DFT results

[DFT-r2SCAN] Ag2GeF6 in P2_1/c, #14: strongest infrared line = 574 cm-1, strongest infrared line's intensity = 233 km/mol, total infrared intensity = 1679 km/mol, highest polar longitudinal frequency = 628 cm-1
[r2SCAN+U] ordered Ba0.5Sr0.5MnO3 in P6_3/mmc, #194: bulk over shear modulus = 1.58, longitudinal sound speed = 6.57 km/s, transverse sound speed = 3.85 km/s, mean sound speed = 4.27 km/s, Debye temperature = 552 K, minimum lattice thermal conductivity = 1.5 W/(m K)
[HSE06 with spin–orbit coupling] cubic Ag3PO4, valence-band holes: highest power factor over relaxation time (300 K) = 17 ×10¹⁰ W/(m K² s), highest power factor over relaxation time (600 K) = 38 ×10¹⁰ W/(m K² s), highest power factor over relaxation time (900 K) = 46 ×10¹⁰ W/(m K² s)
[DFT-r2SCAN] Rb2NaGaI4 in P2/m, at 1 GPa (remark: without LO-TO splitting): top optical phonon = 135 cm⁻¹
[DFT (LDA)] MoNi3Cu4 in P-4m2, #115: volume = 11.1 Å³ per atom
[DFT-r2SCAN] Mo3S3I in R-3, #148: states at the Fermi level = 0.58 per eV per atom
[r2SCAN+U] MgNiCo3O8 in R-3m, #166: mean phonon frequency (Mg) = 340 cm-1, mean phonon frequency (Ni) = 219 cm-1, mean phonon frequency (Co) = 349 cm-1, mean phonon frequency (O) = 472 cm-1
[DFT-r2SCAN] Li2Co(CO3)2 in Fdd2, #43: density = 2.71 g/cm³, energy above competing phases = 39 meV/atom, cohesive energy = 5.34 eV/atom
[r2SCAN+U] Ba2CuZnO4 in P4/mmm, #123: field gradient Vzz (Ba) = 3.93 ×10²¹ V/m², field gradient's asymmetry (Ba) = 0.00, quadrupole coupling size (Ba) = 22.4 MHz, highest NQR line (Ba) = 11.2 MHz, field gradient Vzz (Cu) = -5.60 ×10²¹ V/m², field gradient's asymmetry (Cu) = 0.00
[DFT-r2SCAN] SrNi4In6 in I-42m, #121: states at the Fermi level = 0.49 per eV per atom
[DFT-r2SCAN] Ag5PaS5 in C2/m, #12: mean Bader charge (Ag) = 0.44 e, mean Bader charge (Pa) = 2.31 e, mean Bader charge (S) = -0.91 e
[DFT-r2SCAN] Zn3Si8N10 in P2_1/m, #11: net moment = 0.00 μB per atom
[DFT-r2SCAN] pyrochlore Gd2Ru2O7, (1 1 0)-oriented surface, terminated by half a plane of GdRu over 2 O: surface energy = 1.60 J/m²
[r2SCAN+U+rVV10] Li6TiI8 in R-3m, #166: nearest neighbours (Ti–I) = 2.94 Å, nearest neighbours (Li–I) = 2.98 Å
[DFT-r2SCAN] CdPt3O6 in Cmmm, #65: electron Frohlich coupling = 0.832, electron polaron binding = 28 meV, electron polaron mass = 3.3 m_e, mean longitudinal polar phonon = 33 meV
[SevenNet-l3i5 (machine-learned potential)] Ga6Al2P3As5 in Pm, neutral Ga-on-Al antisite (site 1 of 2), 32-atom cell, from the pure elements: defect formation energy = 0.35 eV
[r2SCAN+rVV10] Hf2VTe6 in C2/m, #12: sizes of spin moments (with spin-orbit coupling, V) = 1.86 μB
[DFT-r2SCAN] V8Mo4Cr in C2/m, #12: plasma frequency = 4.60 eV, rms Fermi velocity = 3.27 ×10⁵ m/s, resistivity times mean free path = 8.66 ×10⁻¹⁶ Ω m², lowest plasma frequency = 4.26 eV, highest plasma frequency = 4.98 eV, resistivity times mean free path along best axis = 7.52 ×10⁻¹⁶ Ω m²
[r2SCAN+U] CoSb2O6 in P4_2/mnm, #136, (0 0 1)-oriented surface, terminated by half a plane of CoO2 over SbO2, from the bulk band edges: surface ionization energy = 6.56 eV
[DFT-HSE06] Sr4SbAsO in I4mm, #107, Se_As: transition level above valence band (+1/0) = 1.73 eV, transition level below conduction band (+1/0) = 0.01 eV
[r2SCAN+rVV10 shifted to the HSE06 gap] C11H15ClN4O in P-1: refractive index at 589 nm (at 41° from b) = 1.54, refractive index at 589 nm (at 46° from c) = 1.81, refractive index at 589 nm (at 34° from a) = 2.02
[DFT-r2SCAN] Sc5Pd2Bi in I4/mcm, #140: density = 6.23 g/cm³, energy above competing phases = 35 meV/atom, cohesive energy = 4.51 eV/atom, states at Fermi level = 0.66 per eV per atom
[a dielectric-dependent hybrid with spin–orbit coupling] β-Al0.25In0.5Ga1.25O3/β-Al0.75In0.5Ga0.75O3 interface, (010) orientation, at the in-plane lattice constant of β-Al0.25In0.5Ga1.25O3 (remark: this method failed a lab check: barrier for holes): hole barrier from the first layer into the second = 0.0697 eV
[r2SCAN+rVV10] Nb2MoCo in P4/mmm, +3.6% uniaxial strain along [001], other dimensions held: density of states within about 0.2 eV of the Fermi level = 0.654 states/eV per atom, mean Fermi velocity = 3.740 10⁵ m/s, spin polarisation near the Fermi level = 48.37 %, largest spin moment on one atom = 1.658 μB
[DFT-r2SCAN] Sr6Pt2Ag in P-31m, #162: states at the Fermi level per eV per atom of its element (Sr 4d) = 0.48, states at the Fermi level per eV per atom of its element (Pt 5d) = 0.048, states at the Fermi level per eV per atom of its element (Ag 4d) = 0.013
[r2SCAN with HSE06 band edges] NaYRuH6 in F-43m, Ru on Y's site, in the growth that favours it most (remark: further charges may be stable): formation energy with Fermi level in mid gap = 7.00 eV
[DFT-r2SCAN] TiNiB4 in P6/mmm, #191: volume = 7.9 Å³ per atom
[DFT-r2SCAN] GaNbO2 in P6_3/mmc, #194: energy of formation = -2.02 eV per atom
[DFT-r2SCAN] ZnGaON in Pca21: energy above hull = 10 meV/atom, cohesive energy = 4.13 eV/atom, density = 5.91 g/cm³
[r2SCAN+rVV10] film of gold(100) on scandium disilicate (110), fit 3: shortest distance across = 2.47 Å, interface dipole = 0.367 eV
[r2SCAN+U] ZnMnF6 in P-31c: rms displacement along one axis at 298 K (Zn) = 0.086 Å, rms displacement along one axis at 298 K (Mn) = 0.074 Å, rms displacement along one axis at 298 K (F) = 0.103 Å
[r2SCAN+rVV10] AlB2-type YB2 in P6/mmm, #191, Rh_Y, 1 of 8 replaced: substitution energy = 1.54 eV